Computed values

formula	space group	functional	unit cell volume (15 atoms) [Å³]
trigonal Cs3U2NpSe9	P-3m1	r2SCAN+rVV10	492.0